Formula & Space group & Theory & Result \\
\hline
ZnSnAs2 & Fdd2 & GGA-PBEsol & cell volume (32 atoms) 803.0 Å³ \\
HfIr2Zn & P4/mmm & HSE & cell volume (Z = 1) 61.26 Å³ \\
Cs3MoO8 & I-42m & GGA-PBEsol & cell volume (24 atoms) 443.2 Å³ \\
CaLi4As2 & R-3m & GGA-PBEsol & cell volume (hexagonal axes) 368.5 Å³; number of formula units Z 3; volume per atom 17.55 Å³ \\
GaAl5As6 & Pmm2 & GGA-PBEsol & cell volume (Z = 1) 274.8 Å³; volume per atom 22.90 Å³ \\
Eu6PbSnO2 & Fm-3m & r²SCAN & cell volume (Z = 4) 1011 Å³; volume per atom 25.28 Å³ \\
Li9Sn & I4_1/a & r²SCAN & cell volume 772.4 Å³; number of atoms in the cell 40 \\
CeB4 & P4/mbm & r2SCAN+rVV10 & cell volume 209.0 Å³; number of atoms in the cell 20 \\
Ca3Zn2Ga & P4/mmm & r2SCAN+SOC & cell volume (Z = 1) 145.9 Å³; volume per atom 24.32 Å³ \\
Ru3AgS3 & P6_3/m & LDA & cell volume 213.9 Å³; number of formula units Z 2; volume per atom 15.28 Å³ \\
Ga3AlAs4 & P3m1 & GGA-PBEsol & cell volume 182.1 Å³; number of formula units Z 1 \\
ordered In0.5Ga0.5As & P3m1 & GGA-PBE & cell volume (4 atoms) 106.8 Å³ \\
TaNb3N4 & Imm2 & revPBE & cell volume 177.2 Å³; number of formula units Z 2; volume per atom 11.08 Å³ \\
CsRh4Ge3 & P4/mmm & r2SCAN+rVV10 & cell volume (Z = 1) 167.4 Å³ \\
γ-TiAl & P4/mmm & GGA-PBE & cell volume (Z = 1) 32.45 Å³ \\
BC6N & P2221 & r2SCAN+D4 & cell volume (Z = 2) 91.52 Å³ \\